Calculated properties

DFT (r2SCAN) gives Ni2Ga (P6_3/mmc, No. 194) a 450 nm reflectance of 38 %, a 550 nm reflectance of 51 %, a 633 nm reflectance of 60 % and a 650 nm reflectance of 62 %.
r2SCAN with HSE06 band edges predicts that Mg replacing Al in Ag2Al2SeS3 (C2, No. 5) (in the growth that favours it most) has a defect formation energy ΔHD,q (q = 0, EF = EV) of 1.58 eV and a defect formation energy ΔHD,q (q = -1, EF = EV) of 1.85 eV.
DFT (r2SCAN) gives Na5InS4 (P2_1/m, No. 11) a constant-volume specific heat capacity at 298 K of 0.652 kJ/(kg K).
DFT (r2SCAN) gives EuHg2 (P6/mmm) a largest local spin moment inside an integration sphere of 6.91 Bohr magnetons.
DFT (r2SCAN) predicts that La3Cu4Ga4 (Immm, No. 71) has a real permittivity ε′ at 633 nm of -6.0 and an imaginary part of the dielectric constant at a wavelength of 633 nm of 11.
DFT (LDA) gives Sc2FeZn4Ge2 (I4/mmm, No. 139) (remark: doubtful: it includes the strain energy of another functional's geometry) an enthalpy of formation of -0.32 eV per atom.
DFT (r2SCAN) gives orthorhombic KGdF4 a convex hull distance ΔE_hull of 0.0 meV/atom, an energy of cohesion of 5.37 eV per atom and a density of 5.25 g/cm3.
r2SCAN+rVV10 with HSE06 band edges gives Ni replacing Mg in BaMg2Sb2 (P-3m1, No. 164) a no. of unpaired e⁻ (charge +1) of 3, a no. of unpaired e⁻ (charge 0) of 2 and a no. of unpaired e⁻ (charge -1) of 1.